r2SCAN predicts that Ti$_{4}$WCo$_{3}$ (space group P4/mmm) has a cell volume (8 atoms) of 109.4 Å³.
RPBE predicts that Mg3ZnO4 (space group Pm-3m) has a volume of the conventional unit cell (8 atoms) of 81.46 Å³ and a volume per atom of 10.18 Å³.
PET-MAD-S 1.6+D3(BJ) (machine-learned potential) gives Sb$_{2}$Se$_{3}$S (space group Cm) a volume of the unit cell of 326.3 Å³ and a number of atoms in the cell of 12.
EAM (force field) gives CsCl-type TiCo a volume of the unit cell (2 atoms) of 28.36 Å³.
r2SCAN predicts that BeCaO2 (space group I-42d) has a unit-cell volume of 162.6 Å³ and a number of formula units Z of 4.
PET-OMat-S (machine-learned potential) predicts that WRe (space group Pm$\bar{3}$m) has a conventional cell volume (2 atoms) of 31.27 Å³ and a volume per atom of 15.63 Å³.
r2SCAN+U predicts that Ba2Ca2LaFe5O13 (space group Ima2) has a cell volume V (Z = 4) of 1213 Å³.
mBEEF gives Ga$_{2}$GeSe (space group I$\bar{4}$2d) a unit cell volume (Z = 4) of 381.8 Å³ and a volume per atom of 23.86 Å³.
r2SCAN predicts that Sc2VN3 (space group Immm) has a unit cell volume (Z = 2) of 125.8 Å³.
HSE06 gives NaBiHf2O6 (space group C2/m) a volume of the unit cell (20 atoms) of 335.0 Å³.
r2SCAN+D3(BJ) gives SbS$_{2}$ (space group C2/m) a unit cell volume of 573.2 Å³ and a number of formula units Z of 8.
PBEsol predicts that orthorhombic Ag2BeSiTe4 (space group Fmm2) has a cell volume V (32 atoms) of 877.3 Å³.
r2SCAN gives Rb$_{8}$SnO$_{6}$ (space group P6$_{3}$cm) a cell volume V (Z = 2) of 730.8 Å³.
PBEsol, at 300 K with vibrations, on the crystal relaxed again in that gives fluorite-type AuIn$_{2}$ a volume of the unit cell (Z = 4) of 284.2 Å³.
GFN1-xTB (tight binding) gives hcp copper a unit cell volume of 27.99 Å³, a number of atoms in the cell of 2 and a volume per atom of 14.00 Å³.
rev-vdW-DF2 gives HfS$_{2}$O$_{6}$ (space group P$\bar{3}$m1) (remark: doubtful: two programs disagree under rev-vdW-DF2) a unit cell volume of 132.3 Å³ and a number of atoms in the cell of 9.